{"formula": "Se", "sg": "Pm-3m", "xc": "r²SCAN", "unit-cell volume (1 atom) [Å³]": 22.23}